DFT results

crystal, space group, functional, result
trigonal SnZrS2Se2, No. 164, PET-OMat-S+D3(BJ) (machine-learned potential), conventional cell volume 140.2 Å³; number of formula units Z 1
monoclinic Cu2HgO4, No. 14, r2SCAN, volume of the unit cell 178.9 Å³; number of atoms in the cell 14
orthorhombic CuRhNb2O8, No. 44, r²SCAN+rVV10, unit-cell volume (24 atoms) 262.8 Å³
cubic CoSiGe, No. 216, HSE06, unit cell volume (12 atoms) 159.5 Å³
Rb2MgHf2Se6, C2/m, r²SCAN+rVV10, unit cell volume (Z = 2) 631.0 Å³; volume per atom 28.68 Å³
tetragonal La2TiFeO6, No. 123, LDA, unit cell volume 110.8 Å³; number of atoms in the cell 10
cubic TiRhPdIn, No. 216, r2SCAN, cell volume V (Z = 4) 255.7 Å³
triclinic Na2H6SeSO10, No. 1, r2SCAN, unit cell volume (20 atoms) 221.6 Å³